DFT results

* PdK2F5 [P4/mmm, no. 123]: r2SCAN shifted to the HSE06 gap calculated energy difference ΔE (absorption onset minus band gap) 0.01 eV, direct absorption onset at α = 10 μm⁻¹ 2.83 eV, α_dir(589 nm) 0.00 per μm, ideal solar cell efficiency η (thickness L = 0.5 μm, direct absorption) 6.8 %
* NiAl2 [P-62m], on the lattice of IrAl2: AM05 calculated bandgap energy 0.00 eV
* Mn5S8 [C2/m]: r2SCAN elastic shear modulus 27.4 GPa, Young's modulus E 67.3 GPa, ν 0.23, ρ 3.70 g/cc, B 36.5 GPa, universal elastic anisotropy (AU) 1.3
* PdVS2 [R-3m, no. 166]: PET-OMat-S (machine-learned potential) elastic tensor component C44 28.25 GPa, Poisson's ratio (Voigt–Reuss–Hill average) 0.301, polycrystalline longitudinal sound velocity 5.518 km s⁻¹, transverse elastic wave velocity in the polycrystal 2.942 km s⁻¹, θD from the mean sound velocity 388.4 K
* NiCo2HfSi5 [P3m1, no. 156]: r2SCAN ΔEf -0.44 eV/atom
* Sn2Ga2S5 [Pna21, no. 33]: r2SCAN+rVV10 calculated bandgap energy 1.84 eV; vs observed: Sn2Ga2S5 (orthorhombic): band gap = 2.02 eV
* La4NS3Cl3 [P63mc, no. 186]: r2SCAN effective hole mass parallel to the ab plane 3.8 m₀, effective hole mass along the crystallographic c axis 0.53 m₀
* IrZnBr6 [P-3, no. 147]: r2SCAN density of states N(E) averaged over approximately EF ± 0.4 eV 0.668 states/eV per atom
* MgSiAs2(101)/AgGaSe2(101) heterojunction, coincidence cell 3: HSE06 (remark: this method missed its lab check) valence band step from AgGaSe2 to MgSiAs2 -0.17 eV, conduction band step from AgGaSe2 to MgSiAs2 0.19 eV
* Nd2Co3Ga9 [Cmcm]: r2SCAN density of states at the Fermi energy 0.40 per eV per atom
* C6H4Cl3CsN2O3 [P21/m]: r2SCAN+rVV10 (remark: has imaginary modes; without LO-TO splitting) top zone-centre optical mode 3638 cm⁻¹
* kappa-Al2O3: HSE06 calculated direct band gap 7.00 eV, calculated E_gap with SO coupling 7.00 eV; vs observed: Al2O3 (phase not stated): band gap = 8.8 eV (direct); Al2O3 (α, R-3c): band gap = 8.8 eV (300 K)